Compound & Space group & System & Theory & Remark & Median mean free path (MFP) of heat-conducting phonons [nm] & Median v$_{g}$ of heat-carrying phonons [km s⁻¹] & Median phonon scattering time for heat-carrying modes [ps] \\
\hline
Zn$_{3}$Te$_{2}$Se & No. 9 & at 300 K & r2SCAN+rVV10 & - & 150 & 2.1 & 68 \\
Cu$_{3}$VTe$_{2}$Se$_{2}$ & No. 35 & at 300 K & DFT (r2SCAN) & - & 97 & 1.7 & 47 \\
CaPdTeO6 & P-31c & at 600 K & DFT (r2SCAN) & - & 19 & 2.9 & 5.6 \\
SrSc$_{2}$O$_{4}$ & No. 227 & at 300 K & DFT (r2SCAN) & - & 33 & 3.4 & 7.8 \\
Na$_{4}$Ga$_{3}$Si$_{3}$O$_{12}$Cl sodalite & - & at 300 K & DFT (r2SCAN) & - & 84 & 2.7 & 23 \\
LaZr$_{2}$F$_{11}$ & No. 72 & at 300 K & DFT (r2SCAN) & - & 1.1 & 1.8 & 0.70 \\
Lu$_{6}$WO$_{12}$ & No. 148 & at 600 K & DFT (r2SCAN) & - & 20 & 2.5 & 6.5 \\
FePS & No. 31 & at 600 K & DFT (r2SCAN) & - & 21 & 3.9 & 5.7 \\
Ga$_{2}$GeTe & No. 122 & at 600 K & r2SCAN+rVV10 & - & 41 & 2.0 & 20 \\
MnSe$_{2}$O$_{5}$ & No. 60 & at 300 K & r2SCAN+U & - & 14 & 2.0 & 7.1 \\
SnSe2 & I-42d & at 600 K & r2SCAN+rVV10 & - & 8.5 & 1.4 & 5.6 \\
tetragonal CaFeAsF & - & at 600 K & DFT (r2SCAN) & - & 9.0 & 2.4 & 4.3 \\
Ca$_{2}$MnTiO$_{6}$ & No. 14 & at 600 K & r2SCAN+U & - & 12 & 4.3 & 3.0 \\
WOF$_{3}$ & No. 19 & at 300 K & r2SCAN+U & - & 19 & 1.8 & 9.8 \\
NiFeTa$_{4}$O$_{12}$ & No. 65 & at 600 K & r2SCAN+U & - & 7.3 & 2.7 & 2.5 \\
Ag2InAlO4 & P-3m1 & at 300 K & DFT (r2SCAN) & - & 40 & 3.3 & 13 \\
LaZnInS$_{3}$ & No. 62 & at 300 K & DFT (r2SCAN) & - & 6.1 & 1.7 & 4.9 \\
Ca$_{3}$Mn$_{2}$Ge$_{3}$O$_{12}$ garnet & No. 88 & at 600 K & r2SCAN+U & - & 15 & 3.6 & 3.7 \\
CuIn$_{5}$Te$_{8}$ & No. 111 & at 300 K & r2SCAN+rVV10 & - & 49 & 1.4 & 31 \\
La$_{2}$Zr$_{2}$O$_{5}$Se$_{2}$ & No. 139 & at 600 K & DFT (r2SCAN) & - & 20 & 2.7 & 5.7 \\
Li$_{2}$BeSiTe$_{4}$ & No. 82 & at 600 K & r2SCAN+rVV10 & - & 36 & 1.7 & 18 \\
Bi$_{2}$MgMnO$_{6}$ & No. 146 & at 300 K & r2SCAN+U & - & 60 & 2.6 & 21 \\
Rb$_{2}$CoFeS$_{4}$ & No. 70 & at 300 K & r2SCAN+rVV10 & These force constants put the top of the spectrum at 394 cm⁻¹, where frozen waves give 440, so the fit is doubtful & 7.0 & 2.0 & 4.1 \\
CdZn3Te4 & P-43m & at 300 K & r2SCAN+rVV10 & - & 160 & 1.8 & 89 \\